[r2SCAN+rVV10] Bi5Ca8Te (I-4): unit-cell volume (Z = 2) = 876.1 Å³, volume per atom = 31.29 Å³
[r²SCAN] BaCu2S3Sr (I4mm): unit-cell volume = 354.2 Å³, number of atoms in the cell = 14